We ran r2SCAN+rVV10 on ordered K0.75Rb0.25ClF in Amm2 and found that its energy of formation is -2.1 eV/atom.

When ordered Al0.125In0.125Ga0.75Te0.75Se0.25 in Cm is calculated with rev-vdW-DF2, the energy of formation is -0.4 eV/atom.

We ran MACE-MPA-0 (machine-learned potential) on W2RuNi in I4/mmm and found that its energy of formation is 0.0 eV/atom.

When Y4N2Se2S in C2/m is calculated with r2SCAN, the energy of formation is -2.2 eV/atom.